Calculated properties

With r²SCAN+rVV10, we obtain for InRb2Br5 (space group I4mm) a distance to the next valence band of 0.00 eV.
Calculations on MnYGe (space group Pnma) with r2SCAN yield a colour CIELAB (L*) of 74, a colour CIELAB (a*) of -1, a colour CIELAB (b*) of 4 and a colour CIELAB (C*) of 4.
With r2SCAN, we obtain for RhMnCa (space group P4/nmm) an electrons per atom (filled shells, Mn 3d) of 5.5, a band centre from the Fermi level (filled shells, Mn 3d) of -2.98 eV, an electrons per atom (filled shells, Rh 4d) of 8.8 and a band centre from the Fermi level (filled shells, Rh 4d) of -2.17 eV.
With r2SCAN, we obtain for Ag3Ni5 (space group Fmmm) a longest distance from Ni to its first shell of neighbours of 2.886 Å.
Calculations on interstitial Hg in cinnabar-type HgSe (in the growth environment that most promotes this defect) with r²SCAN+rVV10 with HSE06 band edges (remark: further charges may be stable) yield a formation energy with Fermi level at valence band top (charge +2) of -0.52 eV, a formation energy with Fermi level at valence band top (charge +1) of 0.84 eV and a formation energy with Fermi level at valence band top (charge 0) of 2.21 eV.
Calculations on AuPd6Hf (space group P4/mmm) with r2SCAN yield an elastic constant (C11) of 277 GPa, an elastic constant (C12) of 104 GPa, an elastic constant (C13) of 164 GPa, an elastic constant (C33) of 232 GPa, an elastic constant (C44) of 91.6 GPa and an elastic constant (C66) of 31.7 GPa.
Calculations on Bi2GaPd3 (space group Cmc2_1) with r2SCAN yield an interband ε2 (0.5 eV) of 97, an interband ε2 (0.75 eV) of 82, an interband ε2 (1 eV) of 68, an interband ε2 (1.25 eV) of 46, an interband ε2 (1.5 eV) of 32 and an interband ε2 (2 eV) of 20.
With r2SCAN, we obtain for hexagonal close-packed Tb a net moment without 4f moments of 0.00 μB per formula unit.
Calculations on RuInO4 (space group P21/c) (-1.5% biaxial strain in the (001) plane) with PBEsol (remark: doubtful) yield an energy relative to the unstrained cell of 4.882 meV/atom and a mean in-plane stress, positive in tension of -4.141 GPa.
With r2SCAN, we obtain for ZrBiCuS4 (space group Imma) (pressurized to 0.5 GPa) a lowest optical phonon at the zone centre (negative if imaginary) of 40.23 cm⁻¹.
With r2SCAN, we obtain for CdCu2SiTe2S2 (space group C2) (T = 300 K) a cubic forces at classical thermal displacements percent of harmonic of 21, a four phonon percent of heat carrying phonons scattering of 14 and a tunnelling percent of conductivity of 2.
Calculations on Ti3Ni2Pd2As4 (space group Pm) with r2SCAN yield a resistivity times mean free path along worst axis of 165 ×10⁻¹⁶ Ω m².
Calculations on Cu12PtNi (space group P-1) with r²SCAN+rVV10 (remark: doubtful: it includes the strain energy of another functional's geometry) yield a formation energy of -0.03 eV per atom.
With r²SCAN+rVV10, we obtain for GaAuCl5 (space group C2/c) a reflectance (450 nm) of 8 %, a reflectance (550 nm) of 9 %, a reflectance (633 nm) of 17 % and a reflectance (650 nm) of 19 %.
Calculations on antiferrodistortive TiSrO3 ((110)-plane biaxial strain: +0.75%) with HSE06+BSE yield a binding energy of the lowest direct exciton of 0.373 eV and a refractive index at 589 nm with excitons of 2.501. Experimentally, unstrained TiSrO3 (Pm-3m) has a refractive index of 2.409 (single crystal, at 589 nm).
Calculations on Ir4Ni (space group I4/m) with r2SCAN yield an elastic constant (C16) of -40.3 GPa.
Calculations on MnZnCsCl5 (space group C2/c) with r²SCAN+U+rVV10 yield a mean Bader basin volume (Cs) of 36.4 Å³, a mean Bader basin volume (Zn) of 12.6 Å³, a mean Bader basin volume (Mn) of 11.8 Å³ and a mean Bader basin volume (Cl) of 31.9 Å³.
With PET-OMAD-S+D3(BJ) (machine-learned potential), we obtain for InBr (space group Cmcm) ((010)-plane biaxial strain: -1.5%) an energy relative to the unstrained cell of 1.959 meV/atom and a mean in-plane stress, positive in tension of -0.761 GPa.
Calculations on NiSi4P4 (space group P1) with r2SCAN yield an electrons per atom (filled shells, Ni 3d) of 8.8, a band centre from the Fermi level (filled shells, Ni 3d) of -2.89 eV, an electrons per atom (filled shells, Si 3p) of 2.6, an electrons per atom (filled shells, P 3p) of 3.6 and a band centre from the Fermi level (filled shells, P 3p) of -4.77 eV.
With LAK, we obtain for olivine FeLiPO4 a computed band gap of 1.48 eV.
With PET-OMAD-S (machine-learned potential), we obtain for Hg2MgS3 (space group P-3m1) a bulk modulus of 73 GPa.
With r2SCAN, we obtain for a Pd atom occupying a Cu lattice site (site 1 of 4) in Al2Cu4Ni (space group R3m) (doped with 25% palladium) a density of states within about 0.4 eV of the Fermi level of 0.430 states/eV per atom.
Calculations on a neutral Sc monovacancy (site 1 of 2) in VZnSc2O6 (space group P1) (30-atom cell, μ_i = μ_i(pure element)) with r²SCAN+D3(BJ) (remark: doubtful: it includes the strain energy of another functional's geometry) yield a formation energy of 7.75 eV.
Calculations on CrYO3 (space group Pnma) with r²SCAN+U yield a largest atomic moment of 2.38 μB, a magnetisation of 0.00 T and a lead of parallel spins over the best other order of -25 meV per magnetic atom. In experiments on it, the ordered moment is 2.96 μB (for Cr, 4.2 K).
With r²SCAN+rVV10, we obtain for a BaCu2S2(100)/TiO2(101) (I4_1/amd) junction a work of separation of 0.982 J/m², a shortest distance across of 2.34 Å and an interface dipole of -1.71 eV.
With r2SCAN, we obtain for SrYF5 (space group C2/c) an elastic constant (C11) of 153 GPa, an elastic constant (C12) of 51.2 GPa, an elastic constant (C13) of 68.0 GPa, an elastic constant (C22) of 150 GPa, an elastic constant (C23) of 55.0 GPa and an elastic constant (C33) of 113 GPa.
Calculations on electrons as charge carriers in ZrS3 (space group Cmcm) with r²SCAN + SOC yield a highest power factor over relaxation time (with a coefficient of at least 100 microvolt per K, 600 K) of 15 ×10¹⁰ W/(m K² s).
Calculations on As2Sb2SeSTe4 (space group P2/m) with r²SCAN+D4 (remark: doubtful: it includes the strain energy of another functional's geometry) yield a formation energy of -0.11 eV per atom.
Calculations on AlCs6Sb3 (space group P2_1/m) with HSE06 yield a computed band gap of 1.25 eV.
With r²SCAN+rVV10, we obtain for CuBa2Cl6 (space group P2_1/c) a hole mass (along b) of 12 m_e, a hole mass (at 11° from [10−1]) of 15 m_e and a hole mass (at 25° from [101]) of 17 m_e.
Calculations on InCu2BSe4 (space group C2) with r2SCAN yield a lattice constant a of 7.799 Å, a lattice constant b of 10.83 Å, a lattice constant c of 5.515 Å, a density of 5.730 g/cm³ and a mean distance to the nearest neighbour of 2.240 Å.
Calculations on Ga2FeLa2Ge4 (space group I4/mmm) with r2SCAN yield a bulk modulus of 76 GPa.